Computed values

RbPmMgBr6 (No. 163) was studied in r²SCAN+rVV10, where its electron effective mass equals 2.60 m_e.